First-principles data

## Pd₇Sc₃ [C2/m]
r2SCAN results
energy above hull: 0.0 meV/atom
cohesive energy: 4.98 eV/atom
states at Fermi level: 0.35 per eV per atom
unenhanced Sommerfeld coefficient: 8.2 mJ/(mol K²)
density: 9.10 g/cm³

## GaIrNi₂ [F4̄3m]
r2SCAN results
energy above hull: 67 meV/atom
cohesive energy: 5.01 eV/atom
states at Fermi level: 1.26 per eV per atom
unenhanced Sommerfeld coefficient: 11.84 mJ/(mol K²)
density: 12.77 g/cm³
formation energy with spin-orbit coupling: -0.189 eV/atom

## PdGe (palladium monogermanide) [P6₃/mmc]
r2SCAN results
energy above hull: 98 meV/atom
cohesive energy: 4.31 eV/atom
states at Fermi level: 0.39 per eV per atom
unenhanced Sommerfeld coefficient: 1.84 mJ/(mol K²)
density: 8.83 g/cm³

## B2 ZnSc [Pm3̄m]
PBEsol results
mean linear thermal expansion coefficient at 300 K: 12.08 10⁻⁶/K
mean Grüneisen parameter at 300 K: 1.349
heat capacity at constant pressure at 300 K: 49.38 J/(mol K)
entropy at 298.15 K: 71.12 J/(mol K)

## Ti3Pd12Ag [P4/mmm]
r2SCAN results
energy above hull: 0.0 meV/atom
cohesive energy: 4.66 eV/atom
states at Fermi level: 0.42 per eV per atom
unenhanced Sommerfeld coefficient: 16.0 mJ/(mol K²)
density: 10.6 g/cm³

## Cs2MnTe2 [Ibam]
harmonic phonons (r²SCAN+rVV10, with PBEsol+U's Born charges) results
ratio of the lowest phonon gap's upper edge to its lower (1 if there is no gap) by r2SCAN: 1.27
zero-point energy by r2SCAN: 15.8 meV per atom
vibrational entropy at 298 K by r2SCAN: 259.5 J/(mol K)
harmonic heat capacity at 298 K by r2SCAN: 122.5 J/(mol K)

## 49.2HfO₂-39.1SiO₂-11.7Al₂O₃ glass (mol%)
r²SCAN+rVV10 results
remark: a learned potential made the glass
vibrational entropy at 300 K: 2.02 k_B per atom
zero-point energy: 85.1 meV/atom

## Hg₁₀AuPd₅Na₂ [Immm], element: Na
a learned potential, harmonic, at constant volume, without any electrons' part, on a structure that the potential relaxed and DFT didn't results
harmonic heat capacity at 298 K by a learned potential: 439 J/(mol K)

## Ru₂CaBaO₆ [P3m1]
PBEsol+DMFT results
electronic heat capacity coefficient γ: 43.45 mJ/(mol K²)

## FeZn₅V₂ [C222]
PBEsol+DMFT results
electronic heat capacity coefficient γ: 30.216 mJ/(mol K²)

## Mo₃As₂P [R32]
r2SCAN results
mean linear thermal expansion coefficient at 300 K: 6.088 10⁻⁶/K
mean Grüneisen parameter at 300 K: 1.536
heat capacity at constant pressure at 300 K: 136.50 J/(mol K)
entropy at 298.15 K: 150.24 J/(mol K)

## CuBSeS [Cc]
r2SCAN results
vibrational entropy (50 K): 7.6 J/(mol K)
vibrational entropy (100 K): 27.2 J/(mol K)
vibrational entropy (200 K): 65.2 J/(mol K)
vibrational entropy (298 K): 95.2 J/(mol K)
vibrational entropy (600 K): 157.2 J/(mol K)
vibrational entropy (1000 K): 206.4 J/(mol K)

## Y2ScMg [Cmmm]
r2SCAN results
energy above hull: 84 meV/atom
cohesive energy: 3.47 eV/atom
states at Fermi level: 1.06 per eV per atom
unenhanced Sommerfeld coefficient: 10.04 mJ/(mol K²)
density: 3.59 g/cm³

## Ni₅Co [P4/mmm]
PBEsol+DMFT results
electronic heat capacity coefficient γ: 124.56 mJ/(mol K²)

## CuPdTa₃ [I4mm]
r2SCAN results
energy above hull: 0.0 meV/atom
cohesive energy: 6.54 eV/atom
states at Fermi level: 0.55 per eV per atom
unenhanced Sommerfeld coefficient: 6.55 mJ/(mol K²)
density: 14.7 g/cm³
formation energy with spin-orbit coupling: -0.165 eV/atom

## Sn₄Fe₃ [C2/m]
PBEsol+DMFT results
electronic heat capacity coefficient γ: 101.08 mJ/(mol K²)